Formula	Symmetry	System	Method	Cell volume per atom [Å³/atom]
Hf₂Ge	I4/mcm	+0.75% biaxial strain parallel to (001)	r²SCAN	19.4
Na2TlBi	Fm-3m	-	r2SCAN+rVV10	27.2